Simulation summary

Within rev-vdW-DF2, Mo1 Ni2 Ru3 (Amm2) (+2% [100] uniaxial strain, lateral dimensions fixed) is found to have a calculated band gap of 0.00 eV.

Within r2SCAN+SOC, the (110) surface of Nb4VIr5 (P4/mmm) (4.0 Å film) is found to have a calculated band gap of 0.00 eV.

Within v2-sregTM, the (10-10) surface plane of Ag2 Al1 Ba1 (P6_3/mmc) (thickness t = 11.9 Å) is found to have a calculated band gap of 0.00 eV.

BaTiF6 (R-3m) (+1.2% uniaxial strain along [11-20]) was studied in HSE06, where its calculated band gap equals 6.72 eV.

Within r2SCAN, Hf1 O3 Zn1 (R-3) is found to have a calculated band gap of 4.61 eV.

Within HSE06, Fe3 Mn1 Ni2 Pt6 (C2/m) (remark: not the ground state) is found to have a calculated band gap of 0.00 eV.

Within HSE06+D3(BJ), C22H24Se4 (P-1) is found to have a calculated band gap of 2.22 eV.

Within r2SCAN+U, nickelic sulfate (Ni2(SO4)3) (C2/c) is found to have a calculated band gap of 0.00 eV.

Measurements on HfSe2 (P-3m1) find a band gap of 1.13 eV (n-type). hafnium(IV) selenide (HfSe2) (P6_3/mmc) was studied in HSE06+D3(BJ), where its calculated band gap equals 0.17 eV.

Within r2SCAN, Al1 Ga1 Sb2 (P3m1) (+2% [0001] uniaxial strain, lateral dimensions fixed) is found to have a calculated band gap of 0.45 eV.

Measurements on CuNiO2 (phase not stated) find a band gap of 2.4 eV (sol-gel film on p-Si). CuNiO2 (P63/mmc) was studied in HSE06, where its calculated band gap equals 0.00 eV.

V2NiRh (Cmcm) was studied in HSE06, where its calculated band gap equals 0.00 eV.